Task: estimate the Boltzmann equation in r2SCAN result for stannite Cu$_2$ZnSiSe$_4$.
Answer: share of the lattice thermal conductivity that is tunnelling between modes at 300 K by the Boltzmann equation in r2SCAN 2.00 %, ratio of the best direction's lattice thermal conductivity to the worst's at 300 K by the Boltzmann equation in r2SCAN 1.11, lattice thermal conductivity in its worst direction at 300 K by the Boltzmann equation in r2SCAN 5.26 W/(m K), mean width of the phonons, as a share of their frequency, at 300 K by the Boltzmann equation in r2SCAN 2.20 % and mean lattice thermal conductivity in r2SCAN at 300 K 5.65 W/(m K)

Q: What does Boltzmann equation in r2SCAN+rVV10 give for monoclinic BiInS$_3$ in P2$_1$/m?
A: The share of the lattice thermal conductivity that is tunnelling between modes at 300 K by the Boltzmann equation in r2SCAN is 13.79 %, the ratio of the lattice thermal conductivity in r2SCAN with dispersion forces at 300 K in the best direction to that in the worst is 2.32, the lattice thermal conductivity in r2SCAN with dispersion forces at 300 K in the worst direction is 1.02 W/(m K), the mean width of the phonons, as a share of their frequency, in r2SCAN with dispersion forces at 300 K is 4.0 % and the mean lattice thermal conductivity at 300 K by the Boltzmann equation in r2SCAN is 1.74 W/(m K).

Task: estimate the Boltzmann equation in r2SCAN result for CaAg2SnS4 in P-42m.
Answer: share of the lattice thermal conductivity that is tunnelling between modes at 300 K by the Boltzmann equation in r2SCAN 22.37 %, ratio of the best direction's lattice thermal conductivity to the worst's at 300 K by the Boltzmann equation in r2SCAN 1.37, lattice thermal conductivity in its worst direction at 300 K by the Boltzmann equation in r2SCAN 0.57 W/(m K), mean width of the phonons, as a share of their frequency, at 300 K by the Boltzmann equation in r2SCAN 5.91 % and mean lattice thermal conductivity at 300 K by the Boltzmann equation in r2SCAN 0.71 W/(m K)

Task: estimate the Boltzmann equation in r2SCAN result for Gd3InO6 in R-3.
Answer: share of the lattice thermal conductivity that is tunnelling between modes at 300 K by the Boltzmann equation in r2SCAN 4.21 % and mean width of the phonons, as a share of their frequency, at 300 K by the Boltzmann equation in r2SCAN 1.73 %

Q: What does Boltzmann equation in r2SCAN give for Ti5Al2CN2 in R-3m?
A: The share of the lattice thermal conductivity that is tunnelling between modes at 300 K by the Boltzmann equation in r2SCAN is 0.83 % and the mean width of the phonons, as a share of their frequency, in r2SCAN at 300 K is 0.5 %.

Task: estimate the Boltzmann equation in r2SCAN result for ceria (CeO$_2$).
Answer: share of the lattice thermal conductivity that is tunnelling between modes at 300 K by the Boltzmann equation in r2SCAN 3.70 %, ratio of the best direction's lattice thermal conductivity to the worst's at 300 K by the Boltzmann equation in r2SCAN 1.00, lattice thermal conductivity in its worst direction at 300 K by the Boltzmann equation in r2SCAN 13.95 W/(m K), mean width of the phonons, as a share of their frequency, at 300 K by the Boltzmann equation in r2SCAN 2.23 % and mean lattice thermal conductivity in r2SCAN at 300 K 13.95 W/(m K)
Measurements on it find a thermal conductivity of 12.1 W/(m K) (ceramic, 99+% pure, density 7.0 g/cm3).

Q: What does Boltzmann equation in r2SCAN give for Ag2InBS4 in I-4?
A: The share of the lattice thermal conductivity that is tunnelling between modes at 300 K by the Boltzmann equation in r2SCAN is 20.00 %, the ratio of the best direction's lattice thermal conductivity to the worst's at 300 K by the Boltzmann equation in r2SCAN is 1.44, the lattice thermal conductivity in its worst direction at 300 K by the Boltzmann equation in r2SCAN is 0.50 W/(m K), the mean width of the phonons, as a share of their frequency, at 300 K by the Boltzmann equation in r2SCAN is 4.13 %, the mean lattice thermal conductivity at 300 K by the Boltzmann equation in r2SCAN is 0.65 W/(m K) and the mean lattice thermal conductivity in r2SCAN at 300 K in grains of 20 nm is 0.511 W/(m K).